## Sc3Ru2Si4 (C2/m)
DFT (r2SCAN) results
mean imaginary dielectric constant ε₂ due to interband transitions at wavelengths of 800 to 2500 nm: 32

## AlVO4 (R-3)
hybrid DFT (HSE06) results
calculated energy band gap: 4.52 eV

## VZrS2Se2 (P-3m1), P = 1 GPa
DFT (LDA) results
remark: doubtful: the average over energy may be far from the value at the Fermi level itself, and can even change the other way
electronic density of states near the Fermi level (within about 0.2 eV): 0.415 states/eV per atom
near-E_F spin polarization: 19.06 %

## Pt3Se4Te2 (Cm), two-dimensional crystal, layer number N = 1
r2SCAN+D3(BJ)-ATM results
energy of cleavage: 0.35 J/m²

## Al3NP2 (Imm2), Ge(N) center, 1 out of 9
DFT (r2SCAN) results
remark: doubtful
ΔE_sub: 4.14 eV

## Zr3VPt12 (P4/mmm)
DFT (r2SCAN) results
DOS at the Fermi level (SOC included): 0.30 per eV per atom
cohesive energy per atom with spin-orbit coupling (SOC): 6.12 eV per atom

## cadmium hydroxide chloride (Cd(OH)Cl) (P6_3mc)
r2SCAN+rVV10 and r2SCAN results
piezoelectric stress coefficient e_33 maximized over crystal orientation: 0.95 C/m²
maximum longitudinal piezoelectric strain coefficient: 27.0 pC/N
largest shear piezoelectric strain coefficient: 23.8 pC/N
absolute value of the hydrostatic piezoelectric modulus d_h: 13.8 pC/N
largest longitudinal open-circuit electric field per unit uniaxial stress: 339 mV m/N
highest electromechanical coupling constant K² (thickness mode): 24.7 %

## Sr2NiTeO6 (Fm-3m), (1 1 1)-oriented surface, terminated by half a plane of Ni over SrO3, from the bulk band edges
r2SCAN+U results
VBM depth below vacuum: 5.25 eV

## pyrochlore manganese pyroantimonate
r2SCAN+U results
vibrational free energy at 50 K: 66 meV/atom
vibrational free energy at 100 K: 64 meV/atom
vibrational free energy at 200 K: 54 meV/atom
vibrational free energy at 298 K: 36 meV/atom
vibrational free energy at 600 K: -55 meV/atom
vibrational free energy at 1000 K: -231 meV/atom

## C10H14Cl2N8O3 (P-1)
r2SCAN+rVV10 shifted to the HSE06 gap results
refractive index at 589 nm for light polarized at 41° to a: 1.48
principal index of refraction at λ = 589 nm with vibration direction 35° from c: 1.82
principal refractive index at 589 nm (48° from b): 1.92

## Ag3Bi2 (C2/m)
hybrid DFT (HSE06) results
volume per atom: 23.5 Å³/atom

## InSb2S4Cl (C2/m), S(Cl) center
hybrid DFT (HSE06) results
remark: further charges may be stable
E(+/−) - E_VBM: 0.12 eV
E_CBM - E(+/−): 2.08 eV

## YSbO4 (I4_1/amd)
HSE06+BSE results
exciton binding energy (lowest direct state): 0.896 eV
energy of the lowest optically active exciton: 3.823 eV
index of refraction n at a wavelength of 589 nm accounting for electron-hole attraction: 1.978

## Sr3Th2Sn2As6 (R-3m)
r2SCAN+rVV10 results
shear modulus G: 39 GPa
modulus of elasticity: 96 GPa

## Ni-diopside (CaNiSi2O6)
r2SCAN+U results
mass per unit volume: 3.81 g/cm^3
energy above the convex hull of competing phases: -15 meV/atom

## BaY2S4 (Cmcm), at 300 kelvin
r2SCAN+rVV10 results
third-order force as a percentage of the second-order force for classical thermal displacements: 18
Γ_4ph as a percentage of Γ_total for heat-carrying phonons: 11
percentage contribution of tunneling to thermal conductivity: 5

## LaAg3S3 (R-3)
AMSET without the carriers' screening of phonons (r2SCAN's bands fitted to HSE06's, with spin-orbit coupling) results
hole mobility at 900 K (AMSET): 2 cm² V⁻¹ s⁻¹
AMSET power factor S²σ at optimal hole doping at 900 K: 6.8 μW/(cm K²)
p-type Seebeck coefficient S (10¹⁹ cm⁻³, 900 K, AMSET): 567 μV K⁻¹
p-type zT_max at 900 K for an assumed κ_lat: 0.53
second-best-axis μ_p at 900 K computed with AMSET: 2 cm² V⁻¹ s⁻¹
intrinsic hole–polar-phonon scattering rate at 900 K: 537.8 per ps

## Sr2InGa (P4/mmm)
DFT (r2SCAN) results
absorption cross section per unit volume of a small sphere in water from 400 to 700 nm: 27 μm²/μm³
absorption cross section per unit volume of a small sphere in water from 700 to 1350 nm: 6.2 μm²/μm³

## Ba2YbAg5S6 (C2/m)
hybrid DFT (HSE06) results
maximum magnitude of the atomic-sphere moment μ(Yb): 0.95 μ_B

## half-Heusler VRuSb (F-43m)
DFT (r2SCAN) results
Pugh's ratio B/G: 3.26
longitudinal sound velocity: 5.44 km s⁻¹
transverse elastic wave velocity v_t: 2.54 km s⁻¹
v_m: 2.86 km s⁻¹
θ_D: 324 K
κ_L,min: 0.85 W m⁻¹ K⁻¹

## H3PO4 (P21/c)
r2SCAN+rVV10 shifted to the HSE06 gap results
direct optical absorption onset E_onset at 1 μm⁻¹: 8.73 eV
calculated offset of the absorption onset above the band gap: 0.74 eV
direct optical absorption onset E_onset at 10 μm⁻¹: 9.68 eV
direct absorption coefficient at 589 nm: 0.00 per μm
limiting efficiency of a 0.5-micrometre-thick solar cell based on the direct absorption spectrum: 0.0 %

## Sc2GeSb (Cmcm)
DFT (r2SCAN) results
V_zz at the Ge nucleus: -9.40 ×10²¹ V/m²
asymmetry parameter of the electric field gradient at Ge: 0.11
magnitude of C_Q(Ge): 44.6 MHz
highest ν_NQR(Ge): 7.42 MHz
V_zz at the Sb nucleus: 2.30 ×10²¹ V/m²
asymmetry parameter of the electric field gradient at Sb: 0.14

## SrSe3 (P-421m)
AM05 results
calculated energy band gap: 0.95 eV

## CoIr3 (C2/m)
DFT (r2SCAN) results
V_zz at the Co nucleus: -3.22 ×10²¹ V/m²
magnitude of C_Q(Co): 32.7 MHz
highest ν_NQR(Co): 7.01 MHz

## potassium pyrotellurite (K2Te2O5) (P2_1/c)
DFT (r2SCAN) results
vibrational free energy at 50 K: 52 meV/atom
vibrational free energy at 100 K: 49 meV/atom
vibrational free energy at 200 K: 33 meV/atom
vibrational free energy at 298 K: 8 meV/atom
vibrational free energy at 600 K: -105 meV/atom
vibrational free energy at 1000 K: -312 meV/atom

## HfRhAl (Pnma), (0 1 0)-oriented surface, d_slab = 8.5 Å
DFT (r2SCAN) results
surface formation energy: 2.01 J/m²

## HfCuGe (P6_3/mmc)
DFT (r2SCAN) results
mass per unit volume: 10.98 g/cm^3
mean nearest-neighbor separation: 2.532 Å
lattice parameter a: 4.088 Å
unit-cell edge length c: 6.575 Å
average of the 12 shortest interatomic distances from the Hf site: 2.876 Å

## HfNbAg (P4/nmm)
hybrid DFT (HSE06) results
electronic density of states near the Fermi level (within about 0.2 eV): 0.662 states/eV per atom

## MgHgTe2 (C2/c)
r2SCAN+rVV10 shifted to the HSE06 gap results
calculated offset of the absorption onset above the band gap: 0.32 eV
direct optical absorption onset E_onset at 10 μm⁻¹: 2.49 eV
direct absorption coefficient at 589 nm: 0.00 per μm
limiting efficiency of a 0.5-micrometre-thick solar cell based on the direct absorption spectrum: 14.7 %

## NbCoRuSn (F-43m)
hybrid DFT (HSE06) results
calculated energy band gap: 0.62 eV

## Zr15GeO32 (P1)
hybrid DFT (HSE06) results
calculated energy band gap: 5.21 eV

## MoGa2 (Fddd)
r2SCAN+rVV10 results
formation enthalpy: -0.12 eV per atom